Calculated properties

| compound | space group | functional | net magnetic moment [μB per formula unit] |
|---|---|---|---|
| Al12As | R-3m, rhombohedral | r2SCAN | 0.00 |
| KLiTcCl6 | P-31c, trigonal | r2SCAN+rVV10 | 0.00 |
| Ca4ZnSi7 | P-6m2, hexagonal | r2SCAN | 0.00 |
| double perovskite Sr2YOsO6 | - | r2SCAN | 0.00 |